Q: What does r²SCAN give for Li2CdSiSe4 (I-42m)?
A: The cell volume (Z = 2) is 382.0 Å³ and the volume per atom is 23.88 Å³.

Task: estimate the PBEsol+U result for NiBi2SiO6 (R3) (remark: doubtful: this method may have relaxed the cell to another structure than the given one).
Answer: cell volume (hexagonal axes) 330.1 Å³, number of atoms in the cell 30 and volume per atom 11.00 Å³

Task: estimate the rev-vdW-DF2 result for GeS (P3m1).
Answer: cell volume (2 atoms) 46.65 Å³ and volume per atom 23.33 Å³

Task: estimate the r²SCAN result for Nb₆Pd₇ (R3̄m).
Answer: cell volume (hexagonal axes) 640.0 Å³, number of formula units Z 3 and volume per atom 16.41 Å³